Li2SrSiO4 in I-42m / DFT-r2SCAN / unit-cell volume (Z = 2) 177.8 Å³ / volume per atom 11.11 Å³
monoclinic Sr₂₄MnNbW₆N₃₂ in Cm, no. 8 / r2SCANh / cell volume 2459 Å³ / number of atoms in the cell 128 / volume per atom 19.21 Å³
tetragonal AlB₂N₂P in I-4m2, no. 119 / DFT-PBEsol / conventional cell volume 111.7 Å³ / number of atoms in the cell 12 / volume per atom 9.307 Å³
orthorhombic Zr₃ZnN in Cmcm, no. 63 / DFT-r2SCAN / unit cell volume (20 atoms) 342.2 Å³
cubic AuSnBi in F-43m, no. 216 / DFT-PBEsol / unit cell volume (Z = 4) 318.2 Å³ / volume per atom 26.52 Å³
rhombohedral Cd₂InSbO₆ in R3, no. 146 / DFT-r2SCAN / volume of the conventional unit cell (hexagonal axes) 377.8 Å³ / number of formula units Z 3
chalcopyrite ZnSiAs₂ in I-42d, no. 122 / DFT-PBEsol / volume of the conventional unit cell (16 atoms) 340.5 Å³
orthorhombic Ba₃Mg₄In₄ in Immm, no. 71 / DFT-r2SCAN / cell volume (22 atoms) 701.8 Å³
monoclinic Hg₃STe₂ in C2, no. 5 / PET-MAD-S 1.6 (machine-learned potential) / volume of the conventional unit cell (12 atoms) 372.2 Å³
LaOs2Si2 in I4/mmm / r2SCAN+rVV10 / cell volume V (Z = 2) 177.7 Å³
orthorhombic KYSn₂O₆ in Amm2, no. 38 / MACE-MPA-0+D3(BJ) (machine-learned potential) / volume of the unit cell (Z = 2) 268.2 Å³
orthorhombic Sn in Cmce, no. 64 / DFT (LDA) / unit cell volume (16 atoms) 420.1 Å³
Zn3CdSSe2Te in Cm / DFT-HSE06 / unit cell volume 401.4 Å³ / number of formula units Z 2
Y3C2 in P-3m1 / optB86b-vdW / unit cell volume (5 atoms) 102.4 Å³
delafossite CuFeO₂ / r2SCAN+rVV10 / unit-cell volume (hexagonal axes, Z = 3) 134.7 Å³
monoclinic HfZrI₈ in P2, no. 3 / PBE+D3(BJ) / conventional cell volume 397.2 Å³ / number of formula units Z 1
tetragonal SiS₂ in P4₂/nmc, no. 137 / DFT-HSE06 / unit cell volume (6 atoms) 145.3 Å³
trigonal Sr₅Pt₂CuAgSb₄Cl₂ in P3m1, no. 156 / r2SCAN+rVV10 / cell volume (15 atoms) 420.6 Å³ / volume per atom 28.04 Å³
triclinic Tl₄Nb₂S₁₁ in P-1, no. 2 / DFT-HSE06 / cell volume (Z = 2) 951.7 Å³ / volume per atom 27.99 Å³
full-Heusler Fe₂TaAl / DFT-r2SCAN / unit-cell volume (Z = 4) 201.8 Å³ / volume per atom 12.61 Å³
tetragonal SrAgSBr in P4/nmm, no. 129 / SevenNet-0 (machine-learned potential) / unit cell volume (8 atoms) 213.4 Å³ / volume per atom 26.67 Å³
monoclinic In₄AlGaN₆ in Pm, no. 6 / SOGGA11 / unit cell volume 167.4 Å³ / number of formula units Z 1
tetragonal CuNiF₄ in I4₁md, no. 109 / r2SCAN+U / volume of the conventional unit cell 266.6 Å³ / number of formula units Z 4
monoclinic Pd₂InGa in P2₁, no. 4 / DFT-r2SCAN / cell volume V (16 atoms) 262.1 Å³
monoclinic TiCl₄ in P2/c, no. 13 / PBE+D3(BJ) / unit cell volume (10 atoms) 248.0 Å³ / volume per atom 24.80 Å³
tetragonal CrIr₈ in I4/mmm, no. 139 / DFT-PBEsol / volume of the unit cell 247.4 Å³ / number of atoms in the cell 18
rhombohedral Ta₃Co₁₆ in R3, no. 146 / DFT-r2SCAN / cell volume V (hexagonal axes, Z = 3) 669.8 Å³ / volume per atom 11.75 Å³
cubic CdV₂O₆ in Fm-3m, no. 225 / DFT (LDA) / volume of the conventional unit cell 395.3 Å³ / number of formula units Z 4
GeV2I6 in C2/m / r2SCAN+U+rVV10 / conventional cell volume 606.4 Å³ / number of formula units Z 2
SrCaI4 in Cmmm / MACE-MPA-0 (machine-learned potential) / volume of the conventional unit cell 566.2 Å³ / number of formula units Z 2
KTbCdTe3 in Cmcm / r2SCAN+rVV10 / conventional cell volume 811.2 Å³ / number of atoms in the cell 24
cubic Li₆PO₅I in F-43m, no. 216 / DFT-HSE06 / cell volume V 592.4 Å³ / number of atoms in the cell 52